DFT results

When KRa2ReO6 (P21/c) is calculated with r²SCAN, the electrons per atom (filled shells, K 3p) is 5.9, the band centre from the valence band top (filled shells, K 3p) is -11.31 eV, the electrons per atom (filled shells, Re 5d) is 3.8, the band centre from the valence band top (filled shells, Re 5d) is -4.45 eV, the electrons per atom (filled shells, O 2p) is 5.1 and the band centre from the valence band top (filled shells, O 2p) is -1.79 eV.

When Sc5Ge3 (P63/mcm) is calculated with r²SCAN, the mean phonon frequency (Sc) is 197 cm-1 and the mean phonon frequency (Ge) is 159 cm-1.

When AgAuSn2 (P4/mmm) is calculated with HSEsol, the volume is 21.0 Å³ per atom.

When BaUTe6 (P21/c) is calculated with r2SCAN+rVV10, the field gradient Vzz (Ba) is 6.29 ×10²¹ V/m², the field gradient's asymmetry (Ba) is 0.58, the quadrupole coupling size (Ba) is 35.9 MHz and the highest NQR line (Ba) is 18.9 MHz.

When Pd8Ge2Bi (C2/m) is calculated with r²SCAN, the energy of formation is -0.39 eV per atom.

When Y4MgCu3 (Pmmm) is calculated with r²SCAN, the width of hyperbolic range is 0.00 eV and the mean interband ε2 from 800 to 2500 nm is 34.

We ran GGA-PBEsol on SrGeOSe2 (P212121) and found that its hole mass (harmonic mean over directions) is 0.663 m_e.

When holes in lanthanum silver oxysulfide (LaAgOS) (P4/nmm) is calculated with HSE06 with spin–orbit coupling, the Seebeck coefficient at 900 K (doping 1e+18 per cm³) is 708 μV/K, the Seebeck coefficient at 900 K (doping 1e+19 per cm³) is 510 μV/K, the Seebeck coefficient at 900 K (doping 1e+20 per cm³) is 314 μV/K and the Seebeck coefficient at 900 K (doping 1e+21 per cm³) is 139 μV/K.

When zinc metastannate (ZnSnO3) (R-3c) is calculated with HSE, the electronic permittivity is 4.02, the refractive index is 2.01, the birefringence is 0.045, the reflectance below the gap is 0.112 and the electronic polarisability is 6.84 Å³ per formula unit.

We ran r²SCAN on Ba2Pt4InGa3 (P-4m2) and found that its energy of formation is -0.85 eV per atom.

When electrons in rubidium hexachloroplatinate (Rb2PtCl6) (Fm-3m) is calculated with r2SCAN with spin–orbit coupling, the highest power factor over relaxation time (300 K) is 10 ×10¹⁰ W/(m K² s), the highest power factor over relaxation time (600 K) is 24 ×10¹⁰ W/(m K² s) and the highest power factor over relaxation time (900 K) is 34 ×10¹⁰ W/(m K² s).

When SrZn2As2 (P-3m1) (temperature: 300 K) is calculated with r²SCAN, the lattice thermal conductivity is 5.0 W/(m K), the isotopically pure lattice thermal conductivity is 5.1 W/(m K), the lattice thermal conductivity in 100 nm grains is 3.3 W/(m K), the lattice thermal diffusivity is 2.8 mm²/s, the isochoric heat capacity is 1.78 MJ/(m³ K) and the heat capacity weighted anharmonic linewidth percent of frequency is 2.1.

When N on O's site in monoclinic Dy2O3 (C2/m) (site 2a at 0 0 0, in the growth that favours it most) is calculated with r2SCAN with HSE06 band edges (remark: further charges may be stable), the formation energy with Fermi level at valence band top (charge +3) is -2.09 eV, the formation energy with Fermi level at valence band top (charge 0) is 1.81 eV and the formation energy with Fermi level at valence band top (charge -1) is 3.85 eV.

We ran r²SCAN on Sc2Cu2Sn (Cmmm) and found that its colour CIELAB (L*) is 76, its colour CIELAB (a*) is 0.00, its colour CIELAB (b*) is 5 and its colour CIELAB (C*) is 5.

We ran r²SCAN on K3Ge(OH)S3·H2O (P-1) and found that its mean electron mass is 0.48 electron masses.

When PtGeSe (P213) is calculated with r²SCAN, the field gradient Vzz (Ge) is 13.3 ×10²¹ V/m², the field gradient's asymmetry (Ge) is 0.00, the quadrupole coupling size (Ge) is 63.0 MHz, the highest NQR line (Ge) is 10.5 MHz, the field gradient Vzz (Se) is -1.35 ×10²¹ V/m² and the field gradient's asymmetry (Se) is 0.00.

When Al2Te2O7 (C2/c) is calculated with r²SCAN, the energy above hull is 93 meV/atom, the cohesive energy is 4.87 eV/atom, the density is 4.47 g/cm³ and the formation energy with spin-orbit coupling is -1.987 eV/atom.

When Y6GeTe3S2 (C2/m) is calculated with r2SCAN+rVV10, the shear modulus is 47.2 GPa, the Young's modulus is 117 GPa, the Poisson ratio is 0.24, the density is 5.69 g/cm³, the hydrostatic bulk modulus is 76.0 GPa and the universal anisotropy index is 1.1.

We ran r²SCAN on a Sr4Zn3Al(001) slab (Pmm2) (Sr termination above Al and, on the other side, Sr termination above Zn, Zn, Sr and Sr) and found that its mean surface energy is 0.40 J/m² and its mean tensile surface stress averaged over directions is 0.6 N/m.

When Zr3NiIr2Zn2In (Amm2) is calculated with r²SCAN, the field gradient Vzz (Ni) is -2.64 ×10²¹ V/m², the field gradient's asymmetry (Ni) is 0.85, the quadrupole coupling size (Ni) is 10.3 MHz, the highest NQR line (Ni) is 5.76 MHz, the field gradient Vzz (Zn) is -1.57 ×10²¹ V/m² and the field gradient's asymmetry (Zn) is 0.77.

We ran r²SCAN on Sc6PtAs2S3 (C2/m) and found that its elastic constant (C46) is -10.4 GPa.

When a Zr2Au2In(110) slab (P4/mbm) (a half layer of Zr termination above Au) is calculated with r²SCAN, the work function is 4.23 eV.

We ran r²SCAN on Ca2La (Cmcm) and found that its site moments (La) is 0.41 μB.

When the (10-12) surface of NdHf2N3 (P-3m1) is calculated with r²SCAN, the work function is 1.89 eV.